Compound, Space group, Method, Result
cubic AlLuNi₂, "Fm3̄m, no. 225", PBEsol, unit cell volume 230.9 Å³; number of formula units Z 4
rhombohedral Pt₂RbSe₃, "R3̄m, no. 166", HSE06, unit-cell volume (hexagonal axes) 990.1 Å³; number of atoms in the cell 36
MgTcB4, Pbam, r2SCAN, volume of the conventional unit cell 228.0 Å³; number of formula units Z 4
hexagonal ThC (thorium monocarbide), "P6₃/mmc, no. 194", r2SCAN, volume of the unit cell 230.6 Å³; number of atoms in the cell 12
rhombohedral InSZr₂, "R3m, no. 160", r2SCAN+rVV10, "conventional cell volume (hexagonal axes, Z = 3) 247.8 Å³"
cubic Cu₃Sb₄Y₃, "I4̄3d, no. 220", r2SCAN+rVV10, unit-cell volume 864.4 Å³; number of atoms in the cell 40
trigonal CsInO₈W₂, "P3̄m1, no. 164", WC, unit cell volume 245.5 Å³; number of formula units Z 1
tetragonal CsAlF₄ (cesium tetrafluoroaluminate), "P4/mmm, no. 123", PET-MAD-S 1.6 (machine-learned potential), volume of the conventional unit cell (6 atoms) 89.86 Å³
NpAu2Si2, I4/mmm, r2SCAN, unit cell volume 188.1 Å³; number of formula units Z 2
orthorhombic CrCuMnO₄, "Imma, no. 74", r2SCAN+rVV10, unit cell volume 279.7 Å³; number of formula units Z 4; volume per atom 9.990 Å³
orthorhombic AuBaGa₂Mg, "Imm2, no. 44", r2SCAN, unit cell volume 236.5 Å³; number of formula units Z 2
tetragonal LiOSY, "P4/nmm, no. 129", PBEsol, volume of the conventional unit cell (8 atoms) 121.8 Å³; volume per atom 15.23 Å³